Task: estimate the HSE06 with spin-orbit coupling where it matters, at 300 K result for ordered ZnSe0.875S0.125 in F-43m (carriers: both).
Answer: density of states effective mass for electrons m_de with the HSE06 hybrid functional 0.15 m₀ and hole density-of-states effective mass (HSE06) 1.05 m₀

Q: What does HSE06 with spin-orbit coupling where it matters, at 300 K give for GaGe2P in I-42d (carriers: electrons)?
A: The density of states effective mass for electrons m_de with the HSE06 hybrid functional is 0.50 m₀.

Task: estimate the HSE06 with spin-orbit coupling where it matters, at 300 K result for Bi12SnO20 in I23.
Answer: density of states effective mass for electrons m_de with the HSE06 hybrid functional 1.72 m₀

Task: estimate the HSE06 with spin-orbit coupling where it matters, at 300 K result for ZnInNS in P3m1.
Answer: density of states effective mass for electrons m_de with the HSE06 hybrid functional 0.12 m₀

Q: What does HSE06 with spin-orbit coupling where it matters, at 300 K give for Mg3ZnO4 in Pmn21?
A: The density of states effective mass for electrons m_de with the HSE06 hybrid functional is 0.35 m₀.